Computed values

We ran DFT-r2SCAN on DyCo3P2 (Pmmn) and found that its E_hull is 3 meV per atom, its DOS at the Fermi level is 0.43 per eV per atom, its γ_bare is 6.06 mJ/(mol K²), its density ρ is 8.62 g cm⁻³ and its total mag. moment w/o 4f contribution is 1.12 μB per formula unit. When Mg2HfAl5 (I4/mmm) is calculated with DFT-r2SCAN, the E_hull is 46 meV per atom, the E_coh is 3.65 eV per atom, the DOS at the Fermi level is 0.34 per eV per atom, the γ_bare is 6.40 mJ/(mol K²), the density ρ is 4.25 g cm⁻³ and the formation energy per atom including spin-orbit coupling is -0.181 eV per atom.